compound & symmetry & method & result \\
\hline
Y3ScO6 & R3 & r²SCAN & G-modulus 70 GPa; Young's modulus 183 GPa \\
NiB4 & R-3m & r²SCAN & G-modulus 172 GPa; Young's modulus 422 GPa \\
CaIrSn & Pnma & r²SCAN & G-modulus 32.4 GPa; Young's modulus 87.5 GPa; Poisson's ratio σ 0.35; crystal density 8.94 g/cm3; bulk modulus (K) 96.2 GPa; universal anisotropy index A^U 0.37 \\
Zr3Ir2PtAl3 & P-62m & r²SCAN & G-modulus 65.1 GPa; Young's modulus 174 GPa; Poisson's ratio σ 0.33; crystal density 9.87 g/cm3; bulk modulus (K) 174 GPa; universal anisotropy index A^U 1.6 \\
SrMgCr(PO4)2 & P-1 & r2SCAN+U & G-modulus 48.2 GPa; Young's modulus 123 GPa; Poisson's ratio σ 0.27; crystal density 3.81 g/cm3; bulk modulus (K) 85.4 GPa; universal anisotropy index A^U 0.68 \\
Lu5GaS9 & P-1 & r²SCAN & G-modulus 33.7 GPa; Young's modulus 83.7 GPa; Poisson's ratio σ 0.24; crystal density 5.71 g/cm3; bulk modulus (K) 54.2 GPa; universal anisotropy index A^U 0.19 \\
Hg2Mo2O7 & P-1 & r²SCAN & G-modulus 26.7 GPa; Young's modulus 66.8 GPa; Poisson's ratio σ 0.25; crystal density 7.05 g/cm3; bulk modulus (K) 36.9 GPa; universal anisotropy index A^U 3.5 \\
Sc2HfC2Bi2 & R-3m & r2SCAN+D4 & G-modulus 34 GPa; Young's modulus 86 GPa \\
WPd6In & P4/mmm & r²SCAN & G-modulus 76.6 GPa; Young's modulus 203 GPa; Poisson's ratio σ 0.32; crystal density 12.6 g/cm3; bulk modulus (K) 190 GPa; universal anisotropy index A^U 0.27 \\
Zr6SiBi2 & P-62m & r²SCAN & G-modulus 57.6 GPa; Young's modulus 147 GPa; Poisson's ratio σ 0.28; crystal density 8.14 g/cm3; bulk modulus (K) 112 GPa; universal anisotropy index A^U 0.09 \\
Sc3MgO & Pm & r²SCAN & G-modulus 33.8 GPa; Young's modulus 86.0 GPa; Poisson's ratio σ 0.27; crystal density 2.92 g/cm3; bulk modulus (K) 62.0 GPa; universal anisotropy index A^U 0.99 \\
ScCuZnP2 & P3m1 & r²SCAN & G-modulus 61 GPa; Young's modulus 154 GPa \\